1. BaO₂Pd (Cmcm, no. 63): r2SCAN meta-GGA volume of the unit cell 304.0 Å³, number of formula units Z 4, volume per atom 19.00 Å³
2. MgNiTi4N6 (P21/m): r2SCAN meta-GGA volume of the unit cell 244.3 Å³, number of formula units Z 2
3. MoO₆PSi (C2/c, no. 15): r²SCAN+U+rVV10 volume of the unit cell 897.1 Å³, number of atoms in the cell 72
4. LaLiNb₃O₉Sr (P3m1, no. 156): DFT (PBE) volume of the unit cell (Z = 1) 197.5 Å³
5. CaInMgZn₃ (I4/mmm, no. 139): r²SCAN+SOC volume of the unit cell 482.5 Å³, number of atoms in the cell 24
6. C₂SiTi (P4̄m2, no. 115): DFT (PBEsol) volume of the unit cell 46.53 Å³, number of atoms in the cell 4
7. CdMoIr2 (P4/mmm): HSE06 hybrid DFT volume of the unit cell (Z = 1) 62.04 Å³
8. AlSTe (P2₁/c, no. 14): PET-OMat-S (machine-learned potential) volume of the unit cell (Z = 4) 287.0 Å³, volume per atom 23.92 Å³
9. Na₃O₄Rh (I4/mmm, no. 139): MACE-MPA-0 (machine-learned potential) volume of the unit cell (Z = 2) 220.6 Å³
10. CrMo2C2 (R-3m): r²SCAN+rVV10 volume of the unit cell (hexagonal axes) 165.3 Å³, number of atoms in the cell 15
11. Cu₂PbS₂Se (Cm, no. 8): DFT (PBEsol) volume of the unit cell (Z = 2) 257.9 Å³, volume per atom 21.49 Å³
12. bismuth scandate (Pnma, no. 62): r2SCAN meta-GGA volume of the unit cell 1102 Å³, number of formula units Z 16
13. gallium arsenate (I4₁/amd, no. 141): SevenNet-0 (machine-learned potential) volume of the unit cell (24 atoms) 261.6 Å³
14. Cu₂GeMgTe₄ (I4̄2m, no. 121): r2SCAN meta-GGA volume of the unit cell (Z = 2) 455.4 Å³
15. In3SbSe2 (Fmmm): r2SCAN meta-GGA volume of the unit cell 628.8 Å³, number of formula units Z 4, volume per atom 26.20 Å³
16. c-boron arsenide: DFT (PBE) volume of the unit cell (8 atoms) 111.7 Å³